Computed values

MACE-MPA-0 (machine-learned potential) gives rhombohedral Nb2RuNiSi2 (R-3m, #166) a conventional cell volume (hexagonal axes, Z = 3) of 287.4 Å³. r²SCAN predicts that monoclinic Fe3Pd8 (C2/m, #12) has a conventional cell volume (Z = 2) of 315.5 Å³. revTPSS gives tetragonal Mg4S2SeTe (P-4m2, #115) a conventional cell volume (8 atoms) of 210.2 Å³. r²SCAN predicts that orthorhombic Ba2CdGeO5 (Pmm2, #25) has a conventional cell volume of 151.8 Å³, a number of atoms in the cell of 9 and a volume per atom of 16.87 Å³. GGA-PBEsol predicts that trigonal SnCd3STe3 (P3m1, #156) has a conventional cell volume (Z = 1) of 260.7 Å³. r²SCAN predicts that trigonal AuIn2 (P-3m1, #164) has a conventional cell volume of 70.58 Å³ and a number of atoms in the cell of 3. r²SCAN predicts that cubic RbCuH2 (Fd-3m, #227) has a conventional cell volume (32 atoms) of 467.5 Å³ and a volume per atom of 14.61 Å³. GGA-PBEsol predicts that rhombohedral Ti2Si5C7 (R3m, #160) has a conventional cell volume (hexagonal axes) of 464.3 Å³ and a number of formula units Z of 3. HSE predicts that orthorhombic MgRuIn (Amm2, #38) has a conventional cell volume (12 atoms) of 202.6 Å³ and a volume per atom of 16.89 Å³. optB86b-vdW gives Cs3Cu2I5 (Pnma) a conventional cell volume (40 atoms) of 1652 Å³. r²SCAN gives DyBi (Fm-3m) a conventional cell volume of 250.0 Å³ and a number of atoms in the cell of 8. r²SCAN gives monoclinic BaAg2IrF8 (P2/m, #10) a conventional cell volume of 184.4 Å³ and a number of atoms in the cell of 12. GGA-PBE gives AlIn3As4 (P-43m) a conventional cell volume of 223.4 Å³ and a number of atoms in the cell of 8. PET-OMAD-S+D3(BJ) (machine-learned potential) gives Ga2SeS (P3m1) a conventional cell volume of 171.8 Å³ and a number of atoms in the cell of 8. GGA-PBEsol gives orthorhombic HfVNbN3 (Imm2, #44) a conventional cell volume (12 atoms) of 123.1 Å³. DFT-LDA gives monoclinic ScClBr2 (C2/m, #12) a conventional cell volume (Z = 4) of 430.1 Å³. GGA-PBEsol predicts that tetragonal TaTiVMo5 (I4mm, #107) has a conventional cell volume of 243.3 Å³, a number of formula units Z of 2 and a volume per atom of 15.21 Å³. r²SCAN predicts that rhombohedral In5Ga2As3Sb4 (R3m, #160) has a conventional cell volume (hexagonal axes, Z = 3) of 1284 Å³. SCAN predicts that Heusler Ru2TiSn has a conventional cell volume of 242.1 Å³, a number of formula units Z of 4 and a volume per atom of 15.13 Å³. r2SCANh predicts that monoclinic CsIO3 (caesium iodate) (P2_1/m, #11) has a conventional cell volume of 235.6 Å³ and a number of formula units Z of 2. r²SCAN predicts that monoclinic Li2YNpS4 (P2/m, #10) has a conventional cell volume (8 atoms) of 169.0 Å³. GGA-PBEsol gives trigonal GaAl5N5P (P3m1, #156) a conventional cell volume (12 atoms) of 141.5 Å³. r²SCAN gives cubic CaMn7O12 (Im-3, #204) a conventional cell volume (Z = 2) of 398.4 Å³ and a volume per atom of 9.960 Å³. GGA-PBEsol predicts that tetragonal LaYAl2O6 (P4/mmm, #123) has a conventional cell volume (10 atoms) of 104.0 Å³ and a volume per atom of 10.40 Å³.